Simulation summary

When AlFe$_4$Hf (F$\bar{4}$3m, #216) is calculated with r2SCAN, the net magnetisation per formula unit is 7.46 μ_B.

When HgP$_2$ (P6$_3$/mmc, #194) is calculated with r2SCANh, the total magnetic moment is 0.00 μB/formula unit.